[HSE06] CrGaSe3 [P21/m] (remark: other calculations of this phase find no net moment): net magnetic moment = 3.0 μB per formula unit
[r2SCAN] hexagonal BaPtSb [No. 187]: net magnetic moment = 0.00 μB per formula unit
[r2SCAN] rhombohedral TlF2 [No. 166]: net magnetic moment = 0.00 μB per formula unit
[PBE+U] Ca2LaMn3O7 [Pmmm]: net magnetic moment = 0.00 μB per formula unit
[r2SCAN] rhombohedral Co3Al4 [No. 166] (remark: the magnetic order is undecided): net magnetic moment = 0.00 μB per formula unit
[LDA] hexagonal Zr3RuRhPtIn3 [No. 174]: net magnetic moment = 0.00 μB per formula unit
[vdW-DF-cx] orthorhombic CsGdHgSe3 [No. 63] (remark: in its own antiferromagnetic order): net magnetic moment = 0.00 μB per formula unit
[r2SCAN] triclinic CaMg7Si8O24 [No. 1]: net magnetic moment = 0.00 μB per formula unit
[HSE06+D3] tetragonal HgSO4 [No. 112]: net magnetic moment = 0.00 μB per formula unit
[PBEsol] tetragonal TiNbO4 [No. 119]: net magnetic moment = 0.55 μB per formula unit
[r2SCAN] Mg2SiS4 [I-42m]: net magnetic moment = 0.00 μB per formula unit
[r²SCAN+U] monoclinic Mn3O4F2 [No. 14]: net magnetic moment = 11.00 μB per formula unit
[r2SCAN] monoclinic La16SnSi23O72 [No. 8]: net magnetic moment = 0.00 μB per formula unit
[r2SCAN] Li2BaSe2 [I4/mmm]: net magnetic moment = 0.00 μB per formula unit
[r2SCAN] orthorhombic Al2CS [No. 33]: net magnetic moment = 0.00 μB per formula unit
[r2SCAN] Ni5Pt [C2/m]: net magnetic moment = 4.1 μB per formula unit